DFT results

rock salt TaC
functional: DFT (PBEsol)
conventional cell volume (Z = 4): 87.48 Å³

orthorhombic SiS₂ (Ibam)
functional: r2SCAN meta-GGA
conventional cell volume (Z = 4): 318.6 Å³

Cu₅AuAg₂ (Cmmm)
functional: r2SCAN meta-GGA
conventional cell volume (16 atoms): 220.3 Å³
volume per atom: 13.77 Å³

BaSb₃ (P2₁/c)
functional: r2SCAN meta-GGA
conventional cell volume: 597.9 Å³
number of atoms in the cell: 16

AlCo₃Sc₂ (P6₃/mmc)
functional: PET-OMat-S (machine-learned potential)
conventional cell volume: 171.0 Å³
number of formula units Z: 2

Y2TeO6 (I-42m)
functional: MACE-MPA-0 (machine-learned potential)
conventional cell volume: 266.6 Å³
number of formula units Z: 2

SnPdZr (P6₃mc)
functional: r2SCAN meta-GGA
conventional cell volume: 121.7 Å³
number of formula units Z: 2

NbRbBr₃Cl₃ (R3)
functional: r2SCAN+rVV10
conventional cell volume (hexagonal axes, 24 atoms): 704.4 Å³
volume per atom: 29.35 Å³

C₃₀H₃₀HgN₄ (P1̄)
functional: r2SCAN+rVV10
conventional cell volume (Z = 1): 591.5 Å³

PbPdLa (P6̄2m)
functional: r2SCAN meta-GGA
conventional cell volume: 225.4 Å³
number of atoms in the cell: 9

V₂Zn₂Cu₃O₁₀ (P3̄m1)
functional: r2SCAN meta-GGA
conventional cell volume: 296.0 Å³
number of formula units Z: 1

Al₃GaBAs₅ (R3m)
functional: HSE06 hybrid DFT
conventional cell volume (hexagonal axes): 632.7 Å³
number of atoms in the cell: 30

Li2Ba2BiSb (Imma)
functional: HSE06 hybrid DFT
conventional cell volume (24 atoms): 760.4 Å³

SnSiO₄ (Cmmm)
functional: N12
conventional cell volume: 116.7 Å³
number of formula units Z: 2

Rh₄TiZrHf₆ (I4mm)
functional: mBEEF
conventional cell volume: 427.2 Å³
number of formula units Z: 2

SnAu₃Sr (P4/nmm)
functional: HSE06 hybrid DFT
conventional cell volume (Z = 2): 245.4 Å³

Na2MgHgF6 (R3)
functional: DFT-LDA
conventional cell volume (hexagonal axes, 30 atoms): 379.7 Å³
volume per atom: 12.66 Å³

Al₂O₃ (R3̄m)
functional: r2SCAN meta-GGA
conventional cell volume (hexagonal axes, Z = 3): 162.8 Å³

hcp K (P63/mmc)
functional: PET-OMAD-S (machine-learned potential)
conventional cell volume (2 atoms): 142.0 Å³

SrGeO₃ (I4₁/a)
functional: r2SCAN meta-GGA
conventional cell volume (160 atoms): 2149 Å³

Ni₄MgO₈ (R3̄m)
functional: r2SCANh
conventional cell volume (hexagonal axes): 400.1 Å³
number of formula units Z: 3
volume per atom: 10.26 Å³

Al₅N₂PAs₂ (R3m)
functional: r2SCAN meta-GGA
conventional cell volume (hexagonal axes, 30 atoms): 509.7 Å³

Sn₄FeTa (P4/nbm)
functional: r2SCAN meta-GGA
conventional cell volume: 253.6 Å³
number of atoms in the cell: 12

HgYbO₂ (P2/c)
functional: HSEsol
conventional cell volume: 265.6 Å³
number of formula units Z: 4

SnHfZn₂O₆ (P2₁/c)
functional: DFT (PBEsol)
conventional cell volume (Z = 2): 222.1 Å³

RuNi₆Ca₃B₂ (Cm)
functional: r2SCAN meta-GGA
conventional cell volume (Z = 2): 326.9 Å³

TiNiO₃ (C2)
functional: r2SCAN+U
conventional cell volume: 216.6 Å³
number of formula units Z: 4

monoclinic CoGe
functional: DFT (PBE)
conventional cell volume: 214.2 Å³
number of atoms in the cell: 16

YTl₂KBr₆ (R3)
functional: r2SCAN+rVV10
conventional cell volume (hexagonal axes): 1090 Å³
number of formula units Z: 3
volume per atom: 36.34 Å³

Ni14RuIr (Amm2)
functional: r2SCAN meta-GGA
conventional cell volume (32 atoms): 355.2 Å³

Li₂RbCsBrCl₃ (Cm)
functional: PBEsol+D3(BJ)
conventional cell volume: 428.7 Å³
number of atoms in the cell: 16

cubic BaF₂ (Fm3̄m)
functional: rev-vdW-DF2
conventional cell volume: 241.2 Å³
number of atoms in the cell: 12